According to r2SCANh, LBO (space group Amm2, No. 38) has a unit cell volume (Z = 2) of 180.7 Å³ and a volume per atom of 10.04 Å³.

According to DFT-PBEsol, LiSbS2 (space group I41/amd, No. 141) has a volume of the conventional unit cell of 314.7 Å³, a number of atoms in the cell of 16 and a volume per atom of 19.67 Å³.